Simulation summary

compound	symmetry	theory	normalized volume derivative of the magnetic moment, (V/M)(dM/dV)	bulk modulus B [GPa]
Co7Pd	P-6m2	r2SCAN meta-GGA	0.43	218
FeCuZn2	P4/mmm	r2SCAN meta-GGA	0.70	133
Sc8Cu2Au	C2/m	r2SCAN meta-GGA	1.95	67.4
NbMnCo	Imma	r2SCAN meta-GGA	1.88	177
CuFeSe4	P21/c	r2SCAN meta-GGA	0.68	64.7
Sc3ZrCo4	P4/mmm	r2SCAN meta-GGA	1.87	111
ZrV4Mn5	P4/mmm	r2SCAN meta-GGA	1.51	80.5
Fe2CoGa	P4/mmm	r2SCAN meta-GGA	0.74	158
TaNb2Ru3	Pmma	r2SCAN meta-GGA	2.47	251
Fe7GaAl4	P-3m1	r2SCAN meta-GGA	0.92	135
Y3VFe8	R3m	r2SCAN meta-GGA	0.79	106
Sc3CoIr2Sn3	P-62m	r2SCAN meta-GGA	2.35	134
YbVO3	P-1	r2SCAN+U	0.22	197
Mn3Co4As	I4/mmm	r2SCAN meta-GGA	0.22	204
V6RhSn	Pm-3	r2SCAN meta-GGA	17.1	160
Pa3As4	I-43d	r2SCAN meta-GGA	1.64	106
MnGeO	P1	r2SCAN meta-GGA	0.35	59.1
YFe6Ge6	Cmcm	r2SCAN meta-GGA	0.85	127
Fe4PdAl5	P4/mmm	r2SCAN meta-GGA	2.24	121
BaSr3In2	Pmc21	r2SCAN meta-GGA	0.83	18.8
VFeCo2	P4/mmm	r2SCAN meta-GGA	1.58	192
Y5Ir4Zn	P4/mmm	r2SCAN meta-GGA	1.73	115
FePd6Bi	P4/mmm	r2SCAN meta-GGA	0.18	159
VPd6Cu	P4/mmm	r2SCAN meta-GGA	2.64	182